Calculated properties

monoclinic ZrO2, Sc-F pair (Sc_Zr–F_O); hybrid DFT (HSE06) (remark: shallow levels aren't counted); highest stable charge state: 1 e; lower limit of the stable charge-state range: 0 e
alpha-Al2O3 [R-3c, rhombohedral], H-Ge pair (H_i–Ge_Al); hybrid DFT (HSE06) (remark: shallow levels aren't counted); highest stable charge state: 2 e; lower limit of the stable charge-state range: -2 e
α-BeO, H-vacancy pair (H_i–V_Be); hybrid DFT (HSE06) (remark: shallow levels aren't counted); highest stable charge state: 1 e; lower limit of the stable charge-state range: -3 e